Simulation summary

| formula | symmetry | case | functional | remark | result |
|---|---|---|---|---|---|
| Na6MnF12 | P-1 | - | r²SCAN+U | - | energy separation to the next conduction band of the same spin 0.26 eV; mh* (DOS) 18 m_e; NV (300 K) 1.8e+21 per cm³ |
| LaBi₃Mn₄O₁₂ | #6 | - | r²SCAN+U | - | effective hole mass 9° away from the [101] direction 1.4 m_e; effective hole mass 14° away from the [101̄] direction 2.8 m_e; effective hole mass parallel to b 2.9 m_e |
| wurtzite-stannite Cu₂MgSiSe₄ | - | Gd-on-Cu substitution (Gd_Cu), Δμ at the growth limit of lowest defect ΔHf | r²SCAN with HSE06 band edges | - | formation energy in the 0 charge state with the Fermi level at the valence band maximum 3.82 eV; formation energy in the -1 charge state with the Fermi level at the valence band maximum 5.95 eV; formation energy in the -2 charge state with the Fermi level at the valence band maximum 7.60 eV |
| MgCd₂SeTe₂ | #5 | neutral Cd interstitial (Cdᵢ), 24-atom supercell, referenced to the pure elements | HSE06 | doubtful: it includes the strain energy of another functional's geometry | formation energy E_f 2.2 eV |
| Y3Ni4B4C3 | I4/mmm | - | r²SCAN | - | width of the energy window where the principal components of Re ε differ in sign 0.00 eV; chroma 2; lightness index L* 76; a* (redness/greenness) 2; b* -1; minimum plasma frequency over polarization directions 2.62 eV |
| Tl₃Bi₂TiTe₆ | #12 | - | r²SCAN+rVV10 shifted to the HSE06 gap | - | calculated energy difference ΔE (absorption onset minus band gap) 0.32 eV; direct optical absorption onset E_onset at 10 μm⁻¹ 1.43 eV; 589 nm absorption coefficient due to k-conserving transitions 11 per μm; ideal solar conversion efficiency of a 0.5 micron thick PV cell without phonon-assisted absorption 20.8 % |
| Rb₂KIrF₆ | #225 | - | ωB97X | - | calculated minimum vertical band gap 9.982 eV |
| ScNiPt₃Au | #160 | - | PBEsol | - | E_f -0.6 eV atom⁻¹ |
| Nb₃Se₄S₂ | #156 | - | r²SCAN+rVV10 | - | dNN(Nb–S) 2.50 Å; dNN(Nb–Se) 2.60 Å |
| La₂CuMnSe₅ | #36 | - | r²SCAN | - | average atomic basin volume of lanthanum from Bader analysis 21.4 Å³; average atomic basin volume of copper from Bader analysis 13.7 Å³; average atomic basin volume of manganese from Bader analysis 12.2 Å³; average atomic basin volume of selenium from Bader analysis 28.9 Å³ |
| Ni₉RuAl₂ | #123 | - | r²SCAN | - | unscreened free-electron (Drude) plasma energy 4.36 eV; lowest bare plasma energy over all polarisations 4.07 eV; first (lowest) plasmon energy 15.38 eV; plasmonic FOM (−Re ε/Im ε) at 633 nm 0.49; solar absorptance αs (opaque) 33 %; luminous transmittance T_lum for a 10 nm thin film 17 % |
| alpha-GeSe | Pnma | As on Se's site | r²SCAN+rVV10 with HSE06 band edges | - | number of unpaired electrons in the 0 charge state 1; number of unpaired electrons in the -1 charge state 0.00 |